Rb3Ag2SnCl9 (#164) was studied in r2SCAN+rVV10, where its Ag 4d partial density of states at the Fermi level per eV per Ag atom equals 0.17, its Sn 5s partial density of states at the Fermi level per eV per Sn atom equals 0.014, its Sn 5p partial density of states at the Fermi level per eV per Sn atom equals 0.004 and its Cl 3p partial density of states at the Fermi level per eV per Cl atom equals 0.051. PbBr2(100) [Pnma] on top of MgTa2O6(100) [P4_2/mnm] was studied in r2SCAN+rVV10 with HSE06 band edges, where its valence band lineup (PbBr2 measured from MgTa2O6) equals 1.30 eV. Ta5Nb3 (#123) was studied in r2SCAN, where its heat of formation equals 0.00 eV/atom. Within HSE06, F_i–B_Ge in zinc-blende SiGe (alloy in an ordered configuration) (remark: B_Ge–F_i can rearrange into a lower defect) is found to have a net magnetic moment of the defect with charge -2 of 0 Bohr magnetons. Within r2SCAN, AgAlCr4Se8 (#216) is found to have a convex hull distance ΔE_hull of 0.0 meV per atom, an atomization energy per atom of 3.72 eV/atom and a D_calc of 5.38 g/cm^3. Within HSE06 with spin–orbit coupling, electron transport in SrLa4ON4 (#87) is found to have a peak τ-scaled power factor σS²/τ at 300 K of 10 ×10¹⁰ W/(m K² s), a peak τ-scaled power factor σS²/τ at 600 K of 30 ×10¹⁰ W/(m K² s) and a peak τ-scaled power factor σS²/τ at 900 K of 51 ×10¹⁰ W/(m K² s). Within r2SCAN+rVV10, Ag3Br2Cl4 (#12) is found to have an average volume per atom of 25.2 Å^3/atom. melt-quenched amorphous GeSbSe (atomic ratio Ge:Sb:Se = 20:12:68) was studied in r2SCAN+rVV10 (remark: a learned potential made the glass), where its optical dielectric constant equals 7.31 and its ε(0) equals 12.6. Within r2SCAN+rVV10, SrCa2P2 (P-3m1) is found to have an average vibrational frequency of the strontium atoms of 101 cm^-1, an average vibrational frequency of the calcium atoms of 184 cm^-1 and an average vibrational frequency of the phosphorus atoms of 214 cm^-1. CaScH5 (#15) was studied in r2SCAN, where its electron density-of-states effective mass equals 3.4 m_0, its effective DOS Nc (T = 300 K) equals 1.5e+20 per cm³, its energy separation to the next conduction band equals 1.10 eV, its valence-band hole effective mass equals 0.78 m_0, its m*_DOS,h equals 0.77 m_0 and its valence-band effective DOS at 300 K equals 1.7e+19 per cm³. Within Boltzmann equation in the hybrid HSE06, Ga3VO7 (#160) (temperature: 300) is found to have an average lattice thermal conductivity at 300 K from the Boltzmann transport equation (HSE06) of 4.94 W m⁻¹ K⁻¹, a lowest directional lattice thermal conductivity at 300 K from the Boltzmann transport equation with HSE06 of 4.61 W m⁻¹ K⁻¹, an anisotropy factor κ_lat(max)/κ_lat(min) at T = 300 K from the BTE with the HSE06 hybrid functional of 1.11, a mean frequency-normalised phonon linewidth at 300 K from HSE06 Boltzmann transport of 3.10 % and a wave-like tunneling fraction of κL at 300 K from the Boltzmann transport equation with HSE06 of 9.00 %. Within r2SCAN+rVV10, Pnma Pd3B(010) on Fd-3m MgAl2O4(111) is found to have a minimum atom–atom distance between film and substrate of 2.11 Å and an interface dipole Δ of 2.02 eV. Sm2SiO4Te (Pbcm) (at 300 K) was studied in r2SCAN, where its cutoff frequency for 50% of the phonon heat transport in 100 nm grains equals 67 cm^-1 and its cutoff frequency for 90% of the phonon heat transport in 100 nm grains equals 253 cm^-1. melt-quenched amorphous GeSbTeS (atomic ratio Ge:Sb:Te:S = 16:19:22:43) was studied in r2SCAN+rVV10 (remark: a learned potential made the glass; this method failed its lab check; its conductivities tend to be low), where its κAF at 600 K equals 0.151 W m⁻¹ K⁻¹. Within r2SCAN, Pd5In3 (#55) is found to have a plasma frequency of 4.11 eV, an rms band velocity at the Fermi level of 5.10 ×10⁵ m/s, a resistivity–mean free path product (ρλ) of 16.3 ×10⁻¹⁶ Ω m², a lowest plasma frequency ωp of 3.97 eV, a highest plasma frequency ωp in any direction of 4.32 eV and a resistivity–mean free path product along the best axis of 14.5 ×10⁻¹⁶ Ω m². CeNiZn2 (Cmcm) was studied in r2SCAN, where its number of 3d electrons per zinc atom in filled states equals 9.9 and its zinc 3d band centre (filled states only, Fermi level at zero) equals -7.33 eV.